When Rb3NaF4 (I4/mmm) is calculated with r²SCAN, the conduction-band density-of-states effective mass is 0.51 m₀, the 300 K effective density of conduction-band states N_C is 9e+18 per cm³, the energy difference between the first and second conduction bands is 2.11 eV, the hole eff. mass is 3.0 m₀, the m_h* (DOS) is 15 m₀ and the N_v at 300 K is 1.5e+21 per cm³.